Crystal  Symmetry  Case  Method  Result
Ga₀.₁₀₈In₀.₈₉₂P  F-43m, no. 216  random solid solution  HSE06  calculated energy gap including spin-orbit interaction 1.49 eV; calculated band gap bowing parameter 0.62 eV
rhombohedral Mg₂HfGeO₆  R3, no. 146  +3.6% uniaxial strain along [0001]  GGA-PBEsol  electron band mass 0.43 m₀
tetragonal zinc tin arsenide  P-4m2, no. 115  at 600 K  r²SCAN+rVV10  κL 9.3 W/m·K; lattice contribution to thermal conductivity in the isotopically pure limit 9.5 W/m·K; κL at 100 nm grain size 4.8 W/m·K; thermal diffusivity α (lattice only) 5.7 mm²/s; CV per unit volume 1.64 MJ/(m³ K); heat-capacity-weighted relative anharmonic linewidth (% of phonon frequency) 2.5
Ti3Fe3Ir3InGa2  Imm2  -  r²SCAN  mean bond length at the In site for 8-fold coordination 2.664 Å
Ti3Ru4Al  Pmmm  -  r²SCAN  maximum ρλ over the transport axes 25.1 ×10⁻¹⁶ Ω m²
monoclinic Mg(ClO₃)₂·2H₂O  P2₁/c, no. 14  -  r²SCAN+U, scaled to measurement  r²SCAN+U emission energy Eem of Mn²⁺ 1.73 eV
rhombohedral Na₆Pb₃P₄S₁₆  R3m, no. 160  -  r²SCAN  average Bader volume per Na atom 10.2 Å3; average Bader volume per Pb atom 25.2 Å3; average Bader volume per P atom 10.3 Å3; average Bader volume per S atom 31.4 Å3
Nb(110) in contact with NaTaO₃(001) (orthorhombic perovskite structure)  -  -  r²SCAN+rVV10  interface distance d_int 1.30 Å
In4SnSe8  R3m  -  HSE06  calculated minimum direct band gap 0.58 eV
rhombohedral TiRuO₃  R-3, no. 148  -  r²SCAN+rVV10  volume 10.3 Å^3/atom
monoclinic La₈Co₂In  C2/m, no. 12  -  r²SCAN  shear modulus μ 12.3 GPa; elastic modulus 32.8 GPa; Poisson ratio (ν) 0.33; crystallographic density Dx 6.76 g/cm³; incompressibility K 30.9 GPa; universal anisotropy index A^U 4.4
orthorhombic MoRuCoAl  Pmmm, no. 47  -  GGA-PBEsol  magnetocrystalline anisotropy energy (MAE, easy axis positive) 0.078 meV per atom; magneto-crystalline anisotropy energy (MAE) per volume (positive values favour an easy axis) 0.939 MJ/m³; mL (most magnetic element) 0.058 Bohr magnetons; ν_VRH 0.337; aggregate compressional wave velocity VP 6.325 km s⁻¹; polycrystalline transverse sound velocity 3.137 km s⁻¹
monoclinic AuSn₄Te₂Se  P2/m, no. 10  -  r²SCAN+rVV10  Au 5d partial density of states at the Fermi level per eV per Au atom 0.043; Sn 5s partial density of states at the Fermi level per eV per Sn atom 0.055; Sn 5p partial density of states at the Fermi level per eV per Sn atom 0.37; Te 5s partial density of states at the Fermi level per eV per Te atom 0.026; Te 5p partial density of states at the Fermi level per eV per Te atom 0.20; Se 4p partial density of states at the Fermi level per eV per Se atom 0.12
orthorhombic Gd₃VO₇  C222₁, no. 20  -  HSE06  ε_inf 4.88; RI 2.21; birefringence 0.056; normal-incidence reflectance below the band gap 0.142; electronic part of the polarisability (αel) 19.5 Å³ per formula unit
tetragonal Pb₃Sn₂S₄Se  I4mm, no. 107  -  HSE06  volume 26.7 Å^3/atom
hexagonal ZrSb  P6₃/mmc, no. 194  -  r²SCAN+rVV10  maximum ρλ over the transport axes 26.5 ×10⁻¹⁶ Ω m²
tetragonal Ti₄Pt₃NiGe₄  P-4m2, no. 115  -  GGA-PBEsol  C13 135.8 GPa; C33 235.1 GPa; C44 89.57 GPa; ν_VRH 0.317
Bi3SbTe6  R-3m  electrons  HSE06 + spin-orbit coupling  S (900 K, doping 1e+18 cm⁻³) 5 μV K⁻¹; S (900 K, doping 1e+19 cm⁻³) -21 μV K⁻¹; S (900 K, doping 1e+20 cm⁻³) -105 μV K⁻¹
rhombohedral ordered Rb₀.₅Na₀.₅GaH₄  R-3, no. 148  -  r²SCAN  density of states effective mass for electrons 2.6 m₀; effective DOS Nc (T = 300 K) 1.1e+20 cm⁻³; ΔE to next CB 0.46 eV; effective mass of a hole (m*h) 2.7 m₀; valence band DOS mass 7.2 m₀; effective density of states in the valence band at 300 K 4.8e+20 cm⁻³
tetragonal LaY₃Cu₂  P4/mmm, no. 123  -  r²SCAN  real part of the dielectric function at 633 nm -7.6; ε2 at 633 nm 13
trigonal AlIr₂O₆  P321, no. 150  -  r²SCAN  Bader partial charge averaged over Al sites 2.59 e; Bader partial charge averaged over Ir sites 1.95 e; Bader partial charge averaged over O sites -1.08 e
hexagonal Cs₂PdS  P6₃/mmc, no. 194  -  r²SCAN  calculated VBM–CBM gap 0.64 eV
C22H30O4S2Si2  P-1  -  r²SCAN+rVV10  calculated VBM–CBM gap 2.57 eV
orthorhombic CH₃Cl₃Sn  Pnma, no. 62  -  DSH  calculated minimum direct energy gap 7.172 eV